Calculated properties

With DFT-r2SCAN, we obtain for monoclinic Mg₅Zn₂Ga₅ (C2/m) a wavelength (dip in reflectance) of 700 nm and a reflectance (dip in reflectance) of 74 %.
With DFT-r2SCAN, we obtain for tetragonal VW₇ (P4/mmm) a bulk modulus of 305 GPa.